First-principles data

1. WRu$_2$Ir (Ama2): MACE-MPA-0 (machine-learned potential) shear modulus (Hill average) 204.7 GPa, Young's modulus (Hill average) 522.1 GPa, Poisson's ratio (Hill average) 0.275, longitudinal speed of sound in a polycrystal 6.336 km/s, transverse speed of sound in a polycrystal 3.528 km/s, elastic Debye temperature 478.6 K
2. Cs2RbMn2F7 (I4/mmm): r²SCAN+U rms displacement at 298 K (Cs, c) 0.119 Å, rms displacement at 298 K (Cs, perpendicular to c) 0.120 Å, rms displacement at 298 K (Rb, c) 0.120 Å, rms displacement at 298 K (Rb, perpendicular to c) 0.124 Å, rms displacement at 298 K (Mn, c) 0.093 Å, rms displacement at 298 K (Mn, perpendicular to c) 0.089 Å
3. beta-SrUO$_4$: DFT-r2SCAN mean Bader charge (Sr) 1.67 e, mean Bader charge (U) 2.99 e, mean Bader charge (O) -1.17 e
4. Li$_3$PtIn$_3$O$_8$ (R$\bar{3}$m): r²SCAN shifted to the HSE06 gap onset of direct absorption at 1 per μm 4.26 eV, calculated onset above band gap 0.52 eV, onset of direct absorption at 10 per μm 5.37 eV, direct absorption at 589 nm 0.00 per μm, efficiency of an ideal solar cell 0.5 μm thick by direct absorption 0.0 %
5. CaTiWO$_6$ (P$\bar{3}$1c): DFT-r2SCAN (remark: has imaginary modes) most imaginary phonon frequency -115 cm-1, highest phonon frequency 814 cm-1
6. Zr2Be2Cd (Cmmm): DFT-r2SCAN unscreened plasma energy of free electrons 3.54 eV, least unscreened plasma energy over polarisations 2.08 eV, lowest plasmon 6.74 eV, sunlight absorbed by an opaque piece 44 %, daylight through a 10 nm film 25 %, width of hyperbolic range 0.00 eV
7. spinel MnFe$_2$O$_4$: r²SCAN0 bulk modulus 188 GPa; vs measured: bulk modulus 185 GPa (spinel)
8. Mg$_5$SeS$_4$ (I4/mmm), $\mathrm{F_{Se}}$, growth conditions giving the lowest defect formation energy: r²SCAN with HSE06 band edges formation energy with Fermi level in mid gap 0.25 eV